Crystal, Symmetry, System, Theory, Result
cubic LuCo₄In, "F4̄3m, #216", "double counting: fixed, kelvin: 600", "PBEsol+DMFT at 600 K with a fixed double counting, paramagnetic", "computed paramagnetic-phase band gap from dynamical mean-field theory 0.0 eV; DMFT quasiparticle mass enhancement m*/mb 2.2; Sommerfeld coefficient γ per formula unit from DMFT 76.2 mJ/(mol K²); largest long-time local moment (z component, paramagnetic DMFT) 0.7 μB; largest equal-time local moment ⟨m_z²⟩^(1/2) from dynamical mean-field theory (DMFT) 1.56 μB"
rhombohedral BiCuF₆, "R3̄, #148", "double counting: following, kelvin: 600", "PBEsol+DMFT at 600 K, paramagnetic", "computed paramagnetic-phase band gap from dynamical mean-field theory 4.2 eV; largest long-time local moment (z component, paramagnetic DMFT) 1.8 μB; largest equal-time local moment ⟨m_z²⟩^(1/2) from dynamical mean-field theory (DMFT) 1.87 μB"
MgMnRh2, Fm-3m, "double counting: fixed, kelvin: 600", "PBEsol+DMFT at 600 K with a fixed double counting, paramagnetic", "computed paramagnetic-phase band gap from dynamical mean-field theory 0.0 eV; largest long-time local moment (z component, paramagnetic DMFT) 3.8 μB; largest equal-time local moment ⟨m_z²⟩^(1/2) from dynamical mean-field theory (DMFT) 3.92 μB"
cubic quadruple perovskite LaMn₇O₁₂, -, "u: 10.0, double counting: following, kelvin: 600", "PBEsol+DMFT at 600 K with U = 10 eV, paramagnetic", "computed paramagnetic-phase band gap from dynamical mean-field theory 0.0 eV; largest long-time local moment (z component, paramagnetic DMFT) 4.0 μB; largest equal-time local moment ⟨m_z²⟩^(1/2) from dynamical mean-field theory (DMFT) 4.05 μB"